{"formula": "Ca3DySb3", "sg": "Cc", "xc": "r2SCAN+rVV10", "electron density of states mass [m_e]": 3.4, "effective density of conduction states at 300 K [per cm³]": 1.5e+20, "distance to the next conduction band [eV]": 0.00, "hole mass [m_e]": 0.29, "hole density of states mass [m_e]": 0.36, "effective density of valence states at 300 K [per cm³]": 5.4e+18}